Simulation summary

Calculations on cubic HfB12 (Fm-3m, #225) with r2SCAN meta-GGA yield an average frequency weighted by the Hf partial VDOS of 83 cm-1 and an average frequency weighted by the B partial VDOS of 682 cm-1.
With r2SCAN meta-GGA, we obtain for orthorhombic CaZrO3 (Cmcm, #63) an average frequency weighted by the Ca partial VDOS of 212 cm-1, an average frequency weighted by the Zr partial VDOS of 225 cm-1 and an average frequency weighted by the O partial VDOS of 410 cm-1.
With r2SCAN meta-GGA, we obtain for Ba2Ag(PO4)2 (C2/m) an average frequency weighted by the Ag partial VDOS of 148 cm-1, an average frequency weighted by the Ba partial VDOS of 101 cm-1, an average frequency weighted by the P partial VDOS of 622 cm-1 and an average frequency weighted by the O partial VDOS of 476 cm-1.
With r²SCAN+U+rVV10, we obtain for triclinic NiSb2F12 (P-1, #2) an average frequency weighted by the Ni partial VDOS of 227 cm-1, an average frequency weighted by the Sb partial VDOS of 246 cm-1 and an average frequency weighted by the F partial VDOS of 334 cm-1.